Compound, Symmetry, Theory, Result
Ca9La2O12, "P-3m1, #164", hybrid DFT (HSE06), unit cell volume (23 atoms) 352.1 Å³
CoIr3In8, P422, MACE-MPA-0 (machine-learned potential), unit cell volume (Z = 1) 243.8 Å³
Cs4MnFe3O8, "P2_1/m, #11", hybrid DFT (HSE06), unit cell volume 602.2 Å³; number of formula units Z 2; volume per atom 18.82 Å³
CuMnSeI, "Pmm2, #25", r²SCAN+rVV10, unit cell volume 99.60 Å³; number of atoms in the cell 4
Ba4Ta2WO12, "R3m, #160", DFT (r2SCAN), "unit cell volume (hexagonal axes, Z = 3) 815.1 Å³; volume per atom 14.30 Å³"
IrYF6, "R-3, #148", mBEEF, "unit cell volume (hexagonal axes, 24 atoms) 370.2 Å³"
Zr3TaMn8, "Cm, #8", DFT (r2SCAN), unit cell volume 383.0 Å³; number of formula units Z 2
Pd2CuIn, "P4/mmm, #123", rMS-RPBEl, unit cell volume 60.87 Å³; number of atoms in the cell 4
TbB3O6, "C2, #5", DFT (r2SCAN), unit cell volume 233.8 Å³; number of formula units Z 2
InGaO3, "R-3, #148", DFT-PBEsol, "unit cell volume (hexagonal axes, 30 atoms) 335.9 Å³; volume per atom 11.20 Å³"
Ga5P4As, "Imm2, #44", PET-OMAD-S (machine-learned potential), unit cell volume 411.7 Å³; number of formula units Z 2; volume per atom 20.59 Å³
CoIrGeSi3, "Cm, #8", PET-OMat-S (machine-learned potential), unit cell volume (12 atoms) 177.7 Å³
MoFe3Au3ZnSn, "P3m1, #156", DFT (r2SCAN), unit cell volume 140.0 Å³; number of formula units Z 1; volume per atom 15.56 Å³
TiO2, "P3_121, #152", rigid-ion Morse (force field), unit cell volume (9 atoms) 172.7 Å³
CoSbS, "P2_13, #198", DFT (r2SCAN), unit cell volume 198.4 Å³; number of atoms in the cell 12
LiPb2F5, "C2/m, #12", DFT (r2SCAN), unit cell volume (Z = 4) 482.2 Å³